First-principles data

formula & symmetry & system & theory & λ_ep (r2SCAN, with any SOC correction) \\
\hline
MgTi₄N₅ & I4/m, tetragonal & spin-orbit: if heavy & linear response in r²SCAN & 0.47 \\
Pd₃S & Cmcm, orthorhombic & - & linear response in r²SCAN & 0.20 \\